{"compound": "Sr₃Ga₃SbSi₂O₁₄", "space_group": "P321, #150", "system": "Clᵢ center", "method": "r2SCAN, against HSE06's band edges", "donor transition level below the conduction band minimum [eV]": 3.34, "depth of the deepest CTL from the closest band edge [eV]": 2.17, "acceptor ionization energy [eV]": 2.17}
{"compound": "ordered In₀.₄Ga₀.₄Al₀.₂As", "space_group": "I4̄m2, #119", "system": "in the unit cell of In₂Ga₂AlSb₅", "method": "PBEsol", "minimum optical phonon frequency ω_min at the Γ point (imaginary modes negative) [cm^-1]": 43.58}
{"compound": "In₀.₄₃₇₅Ga₀.₅₆₂₅As/In₀.₉₃₇₅Ga₀.₀₆₂₅P heterojunction on InP(001)", "method": "HSE06 + SOC", "conduction band step from In₀.₄₃₇₅Ga₀.₅₆₂₅As to In₀.₉₃₇₅Ga₀.₀₆₂₅P [eV]": 0.302, "valence band step from In₀.₉₃₇₅Ga₀.₀₆₂₅P to In₀.₄₃₇₅Ga₀.₅₆₂₅As [eV]": 0.436, "theoretical bandgap of In₀.₄₃₇₅Ga₀.₅₆₂₅As [eV]": 0.627, "theoretical bandgap of In₀.₉₃₇₅Ga₀.₀₆₂₅P [eV]": 1.365}
{"compound": "barium palladium fluoride (BaPd₄F₁₂)", "space_group": "Im3̄m, #229", "method": "r2SCAN", "dNN(Pd–F) [Å]": 2.08, "dNN(Ba–F) [Å]": 2.78}
{"compound": "Al0.1875Ga0.8125Sb/InAs0.75Sb0.25 on GaSb(001)", "method": "HSE06 + SOC", "conduction band step from Al₀.₁₈₇₅Ga₀.₈₁₂₅Sb to InAs₀.₇₅Sb₀.₂₅ [eV]": -0.966, "valence band step from InAs₀.₇₅Sb₀.₂₅ to Al₀.₁₈₇₅Ga₀.₈₁₂₅Sb [eV]": 0.225, "theoretical bandgap of Al₀.₁₈₇₅Ga₀.₈₁₂₅Sb [eV]": 0.800, "theoretical bandgap of InAs₀.₇₅Sb₀.₂₅ [eV]": 0.059}
{"compound": "Tc(101̄1)/HfSi(210)", "method": "r2SCAN+rVV10", "work of separation [J/m2]": 4.74, "shortest interatomic distance across the interface [Å]": 2.42, "contact potential difference Φ(Tc) − Φ(HfSi) [eV]": 0.750}
{"compound": "VSiP", "space_group": "C2/m", "method": "r2SCAN", "electronic DOS at the Fermi energy [per eV per atom]": 0.19}
{"compound": "La₄Rh₂Pd₅ intermetallic", "space_group": "P2/m, #10", "method": "r2SCAN", "shear modulus [GPa]": 22.7, "tensile modulus [GPa]": 63.1, "Poisson's ratio σ": 0.39, "theoretical density [g/cm3]": 8.91, "B [GPa]": 96.1, "elastic anisotropy index Aᵁ": 0.73}
{"compound": "BaAu₂Ga₃ intermetallic", "space_group": "P6/mmm, #191", "method": "r2SCAN", "Ba 5d PDOS at EF (states/eV/Ba atom)": 0.39, "Au 5d PDOS at EF (states/eV/Au atom)": 0.094, "Ga 4s PDOS at EF (states/eV/Ga atom)": 0.077, "Ga 4p PDOS at EF (states/eV/Ga atom)": 0.39}
{"compound": "magnesium molybdenum oxide (MgMo₂O₇)", "space_group": "P2/c, #13", "method": "r2SCAN+U", "bulk modulus [GPa]": 41}
{"compound": "NbS3-I", "space_group": "P-1", "system": "O on S's site, site 2i at 0.38 0.38 0.19", "method": "HSE06", "E(+2/+1) - E_VBM [eV]": 0.20, "E_CBM - E(+2/+1) [eV]": 0.89, "E(+1/0) - E_VBM [eV]": 0.56, "E_CBM - E(+1/0) [eV]": 0.54, "E(0/-1) - E_VBM [eV]": 0.88, "E_CBM - E(0/-1) [eV]": 0.21}
{"compound": "ordered Mg₀.₅Cd₀.₅Se", "space_group": "R3m, #160", "system": "Li_Cd center", "method": "r2SCAN+rVV10 with HSE06 band edges", "remark": "further charges may be stable", "photoluminescence linewidth at 300 K for recombination of a conduction-band electron with the defect in charge state 0 [eV]": 0.42}
{"compound": "BaPd(010)/Co₂B(110)", "method": "r2SCAN+rVV10", "work of separation [J/m2]": 1.88, "shortest interatomic distance across the interface [Å]": 2.48, "contact potential difference Φ(BaPd) − Φ(Co₂B) [eV]": -2.70}
{"compound": "Mg₃Au₂Ga₃ intermetallic", "space_group": "Cmcm, #63", "method": "r2SCAN", "bulk modulus [GPa]": 76}
{"compound": "LaNi₃PdGa intermetallic", "space_group": "P2/m, #10", "method": "r2SCAN", "average Bader charge of La [e]": 1.50, "average Bader charge of Ni [e]": -0.31, "average Bader charge of Pd [e]": -0.71, "average Bader charge of Ga [e]": 0.14}
{"compound": "gold antimonide (Au₃Sb₂)", "space_group": "P3̄m1, #164", "method": "r2SCAN", "mean Au Bader volume [Å3]": 23.4, "mean Sb Bader volume [Å3]": 21.7}